First-principles data

Q: What does r²SCAN give for La₂PdSn₄ in Amm2?
A: The principal EFG component Vzz at the Pd site is 1.00 ×10²¹ V/m², the palladium electric field gradient (EFG) asymmetry parameter is 0.45, the unsigned quadrupole coupling constant (QCC) of Pd is 15.9 MHz and the position of the highest-frequency peak in the palladium NQR spectrum is 4.61 MHz.

Task: estimate the r²SCAN result for Na₂MnSe₃ in C2/m.
Answer: principal EFG component Vzz at the Mn site 0.70 ×10²¹ V/m², manganese electric field gradient (EFG) asymmetry parameter 0.69, unsigned quadrupole coupling constant (QCC) of Mn 5.60 MHz and position of the highest-frequency peak in the manganese NQR spectrum 1.56 MHz

Q: What does r²SCAN give for Hf₂InB in P6₃/mmc?
A: The principal EFG component Vzz at the Hf site is 10.8 ×10²¹ V/m², the hafnium electric field gradient (EFG) asymmetry parameter is 0.00, the unsigned quadrupole coupling constant (QCC) of Hf is 884 MHz, the position of the highest-frequency peak in the hafnium NQR spectrum is 189 MHz, the principal EFG component Vzz at the In site is -28.3 ×10²¹ V/m² and the indium electric field gradient (EFG) asymmetry parameter is 0.00.

Q: What does r²SCAN give for Sc12GaAl3 in P4/mmm?
A: The principal EFG component Vzz at the Ga site is 0.22 ×10²¹ V/m², the gallium electric field gradient (EFG) asymmetry parameter is 0.00, the unsigned quadrupole coupling constant (QCC) of Ga is 0.919 MHz and the position of the highest-frequency peak in the gallium NQR spectrum is 0.460 MHz.

Task: estimate the r²SCAN result for SrSc2In3 in P4/mmm.
Answer: principal EFG component Vzz at the Sr site -3.10 ×10²¹ V/m², strontium electric field gradient (EFG) asymmetry parameter 0.00, unsigned quadrupole coupling constant (QCC) of Sr 22.8 MHz, position of the highest-frequency peak in the strontium NQR spectrum 3.81 MHz, principal EFG component Vzz at the Sc site 0.87 ×10²¹ V/m² and scandium electric field gradient (EFG) asymmetry parameter 0.00

Task: estimate the r²SCAN result for SrLaIr in P2₁/m.
Answer: principal EFG component Vzz at the Sr site 4.82 ×10²¹ V/m², strontium electric field gradient (EFG) asymmetry parameter 0.02, unsigned quadrupole coupling constant (QCC) of Sr 35.5 MHz, position of the highest-frequency peak in the strontium NQR spectrum 5.92 MHz and principal EFG component Vzz at the La site 3.67 ×10²¹ V/m²

Task: estimate the r2SCAN+rVV10 result for C₁₄H₁₀N₆S₄Zn in P2₁2₁2.
Answer: principal EFG component Vzz at the Zn site 1.47 ×10²¹ V/m², zinc electric field gradient (EFG) asymmetry parameter 0.44, unsigned quadrupole coupling constant (QCC) of Zn 4.33 MHz and position of the highest-frequency peak in the zinc NQR spectrum 1.26 MHz

Task: estimate the r2SCAN+rVV10 result for Cs3Cd2GeBr9 in P-3m1.
Answer: principal EFG component Vzz at the Cd site 0.089 ×10²¹ V/m², cadmium electric field gradient (EFG) asymmetry parameter 0.00, principal EFG component Vzz at the Ge site 0.51 ×10²¹ V/m², germanium electric field gradient (EFG) asymmetry parameter 0.00, unsigned quadrupole coupling constant (QCC) of Ge 2.44 MHz and position of the highest-frequency peak in the germanium NQR spectrum 0.407 MHz